Simulation summary

At the r²SCAN level, Rh2FeAl in P4/mmm shows a net magnetic moment μ of 1.09 μ_B/atom.

According to r²SCAN, Ti2Ni in I4/mcm has a net magnetic moment μ of 0.00 μ_B/atom.

According to RPBE, Cd1 Eu1 Ge1 Se4 in Ama2 (remark: in its own antiferromagnetic order) has a net magnetic moment μ of 0.00 μ_B/atom.

According to r²SCAN, Al1 Ta8 Zn1 in P4/mmm has a net magnetic moment μ of 0.00 μ_B/atom.

According to HSE, PdPt5Fe2 in I4/mmm (remark: not the ground state) has a net magnetic moment μ of 1.31 μ_B/atom.

At the MS-B86bl level, Ga1 O3 V1 in R-3 shows a net magnetic moment μ of 0.40 μ_B/atom.

According to SCAN, In1 Mg2 Mo1 O6 in R3 ((0001) in-plane biaxial strain of +1%) has a net magnetic moment μ of 0.10 μ_B/atom.

According to HSEsol, Ag1 Cu1 Ga1 In1 Te4 in I-4 has a net magnetic moment μ of 0.00 μ_B/atom.

According to r²SCAN, Ga1 La1 O6 W1 in Pna21 has a net magnetic moment μ of 0.00 μ_B/atom.

According to r2SCAN+rVV10, Ce1 Cl6 Cu1 Na1 in C2/c has a net magnetic moment μ of 0.00 μ_B/atom.

Experimentally, Eu1 O1 (Fm-3m) has a saturation moment per atom of 3.4 μB (NaCl type, 0 K). At the r²SCAN level, Eu1 O1 in Fm-3m shows a net magnetic moment μ of 3.48 μ_B/atom.

According to HSE06+D3, GeS2 in P21/c has a net magnetic moment μ of 0.00 μ_B/atom.

According to r2SCAN+U, Ag1 Ni1 O6 Pd2 in C2/m has a net magnetic moment μ of 0.10 μ_B/atom.

At the DFT-LDA level, Al5 Mn1 Pt4 in P4/mmm shows a net magnetic moment μ of 0.18 μ_B/atom.

According to r²SCAN, Al2 Mn1 S3 Se1 in P1 has a net magnetic moment μ of 0.00 μ_B/atom.

At the r²SCAN level, rock-salt CaS in Fm-3m shows a net magnetic moment μ of 0.00 μ_B/atom.

According to r2SCAN+rVV10, Ca2 Ge2 O10 Ti1 Zr1 in P-1 has a net magnetic moment μ of 0.00 μ_B/atom.

According to r²SCAN, B4 N1 Zr3 in P-6m2 has a net magnetic moment μ of 0.00 μ_B/atom.

At the r2SCAN+rVV10 level, ordered Ga0.25Al0.75As in I-42m shows a net magnetic moment μ of 0.00 μ_B/atom.

In the lab, CoS2 (Pa-3) shows a saturation moment per atom of 0.28 μB (bulk, printed per Co atom). At the AM05 level, CoS2 in Pa-3 shows a net magnetic moment μ of 0.16 μ_B/atom.

According to r2SCAN+U+rVV10, Br6 Li1 Mn1 Rb2 in P-3m1 has a net magnetic moment μ of 0.40 μ_B/atom.

According to r²SCAN, Mg3 Nb1 Rh4 in Pmmm has a net magnetic moment μ of 0.00 μ_B/atom.

According to r²SCAN, Ca4NiCu in C2/c has a net magnetic moment μ of 0.00 μ_B/atom.

According to mBEEF, Cr1 La2 Mg1 O6 in R-3 has a net magnetic moment μ of 0.20 μ_B/atom.